DFT results

YScSe3 in C2/m; r2SCAN+rVV10; bulk modulus 51 GPa
Ag2BeSnTe4 in I-42m; r2SCAN+rVV10; bulk modulus 48 GPa
LaPdBi in F-43m; SCAN; bulk modulus 79 GPa
Zr4PdAl in I422; r²SCAN; bulk modulus 116 GPa
EuZrS3 in Pnma; r²SCAN; bulk modulus 75 GPa
Mg8Ti2CO9 in R-3m; r²SCAN; bulk modulus 179 GPa
Pd5Si3 in C2/c; r²SCAN; bulk modulus 172 GPa
Cd3HgZn2Se6 in P1; MACE-MPA-0 (machine-learned potential); bulk modulus 44 GPa
AuAg4 in I4/m; PET-OMat-S (machine-learned potential); bulk modulus 96 GPa
half-Heusler LuNiSb in F-43m, at 4 GPa; PET-OMAD-S (machine-learned potential); bulk modulus 108 GPa
pyrite-type lead dioxide; r²SCAN; bulk modulus 161 GPa; vs expt.: PbO2 (III): bulk modulus = 223 GPa
gold monosulfide in P2_1/c; r2SCAN+rVV10; bulk modulus 39 GPa
La2Co15Ni2 in R-3m; r²SCAN; bulk modulus 138 GPa
Sr2Co2O5 in Ima2; r²SCAN; bulk modulus 105 GPa
Zr2SiP3 in P-4m2; MACE-MPA-0 (machine-learned potential); bulk modulus 147 GPa
Cu3RuO6 in R-3; r²SCAN; bulk modulus 172 GPa
BaInP in Pnma; r²SCAN; bulk modulus 30 GPa
SrRu2O6 in P6_3/mcm; MACE-MPA-0 (machine-learned potential); bulk modulus 79 GPa
Tb2ReB6 in Pbam; r²SCAN; bulk modulus 213 GPa
NaYZnWO6 in P2_1; r²SCAN; bulk modulus 142 GPa
MgAs2O6 in P-31m; GGA-PBEsol; bulk modulus 141 GPa
CaZrPt2 in P4/mmm; GGA-PBEsol; bulk modulus 103 GPa
ScInN2 in Pmc21; PET-OMAD-S (machine-learned potential); bulk modulus 136 GPa
Pb2Sn4Te3Se3 in C2/m; PET-OMAD-S (machine-learned potential); bulk modulus 44 GPa